Computed values

compound	symmetry	method	result
Zr2AuAl2	C2/m	r²SCAN	unscreened intraband plasma energy 3.07 eV; smallest principal Drude plasma energy ħω_p 2.80 eV; energy of the lowest plasmon mode 15.44 eV; −ε′/ε″ (633 nm) 0.11; percentage of solar radiation absorbed by an opaque slab 45 %; T_lum (film thickness 10 nm) 31 %
Rh2FeSn	I4/mmm	r²SCAN	unscreened intraband plasma energy 5.16 eV; smallest principal Drude plasma energy ħω_p 4.29 eV; energy of the lowest plasmon mode 16.28 eV; percentage of solar radiation absorbed by an opaque slab 44 %; T_lum (film thickness 10 nm) 16 %; bandwidth of hyperbolic dispersion 0.00 eV
Sc4Ni3	C2/m, #12	r²SCAN	unscreened intraband plasma energy 3.28 eV; smallest principal Drude plasma energy ħω_p 2.95 eV; energy of the lowest plasmon mode 13.18 eV; percentage of solar radiation absorbed by an opaque slab 45 %; T_lum (film thickness 10 nm) 30 %; bandwidth of hyperbolic dispersion 0.00 eV
ordered Sc3CSe1.5S0.5	C2/m, #12	r²SCAN	unscreened intraband plasma energy 3.50 eV; smallest principal Drude plasma energy ħω_p 2.43 eV; energy of the lowest plasmon mode 1.28 eV; transparency bandwidth above the plasmon resonance 0.00 eV; percentage of solar radiation absorbed by an opaque slab 64 %; T_lum (film thickness 10 nm) 46 %
BaRh6Sb4	P-6m2	r²SCAN	unscreened intraband plasma energy 3.07 eV; smallest principal Drude plasma energy ħω_p 2.94 eV; energy of the lowest plasmon mode 16.16 eV; percentage of solar radiation absorbed by an opaque slab 47 %; T_lum (film thickness 10 nm) 22 %; bandwidth of hyperbolic dispersion 0.00 eV
Ba2MgPt3Sn4	P-4m2	r²SCAN	unscreened intraband plasma energy 4.28 eV; smallest principal Drude plasma energy ħω_p 3.51 eV; energy of the lowest plasmon mode 11.72 eV; −ε′/ε″ (633 nm) 0.41; percentage of solar radiation absorbed by an opaque slab 43 %; T_lum (film thickness 10 nm) 40 %
SrNi2Al9	P6/mmm, #191	r²SCAN	unscreened intraband plasma energy 4.22 eV; smallest principal Drude plasma energy ħω_p 3.89 eV; energy of the lowest plasmon mode 14.77 eV; −ε′/ε″ (633 nm) 0.02; percentage of solar radiation absorbed by an opaque slab 37 %; T_lum (film thickness 10 nm) 11 %
Mg3Rh5B2	P4/mbm, #127	r²SCAN	unscreened intraband plasma energy 4.87 eV; smallest principal Drude plasma energy ħω_p 3.54 eV; energy of the lowest plasmon mode 17.12 eV; −ε′/ε″ (633 nm) 0.13; percentage of solar radiation absorbed by an opaque slab 39 %; T_lum (film thickness 10 nm) 30 %